DFT results

With r2SCAN meta-GGA, we obtain for Li2TiF6 (Fddd) a cell volume V of 814.3 Å³ and a number of atoms in the cell of 72.

With r2SCAN+rVV10, we obtain for O1 Se1 V1 (P3m1) a cell volume V of 46.68 Å³ and a number of formula units Z of 1.

Calculations on Nb3 Se8 V1 (P3m1) with PBE+D3(BJ) yield a cell volume V (12 atoms) of 243.4 Å³.

Calculations on C2 Ga1 In1 Sc4 (P-6m2) with r2SCAN meta-GGA yield a cell volume V of 143.1 Å³ and a number of atoms in the cell of 8.

With DFT (PBEsol), we obtain for B1 Ga1 In1 P3 (P3m1) a cell volume V of 112.5 Å³ and a number of atoms in the cell of 6.

With r2SCAN meta-GGA, we obtain for Ir1 Sr3 Zn2 (Pnma) a cell volume V (Z = 4) of 721.4 Å³ and a volume per atom of 30.06 Å³.

Calculations on In1 Te1 (R3m) with PBE+D3(BJ) yield a cell volume V (hexagonal axes, 12 atoms) of 417.0 Å³.

With PBEsol+D3, we obtain for S1 Sb1 (P-3m1) (remark: doubtful: it relaxed to a cell whose proportions differ from the given one's by over 8%) a cell volume V of 287.0 Å³ and a number of atoms in the cell of 12.

Calculations on In2AlGaO6 (R3) with DFT (PBE) yield a cell volume V (hexagonal axes) of 333.5 Å³, a number of formula units Z of 3 and a volume per atom of 11.12 Å³.

Calculations on Ca1 Ge1 O5 Zr1 (P-1) with r2SCAN+rVV10 yield a cell volume V (Z = 2) of 210.2 Å³ and a volume per atom of 13.14 Å³.

Calculations on C4 Hf1 Nb1 Ta4 (C2/m) with PET-OMat-S (machine-learned potential) yield a cell volume V (20 atoms) of 263.6 Å³ and a volume per atom of 13.18 Å³.

Calculations on La2 Mg1 O6 Pb1 (R-3) with DFT (PBEsol) yield a cell volume V (hexagonal axes, 30 atoms) of 403.4 Å³.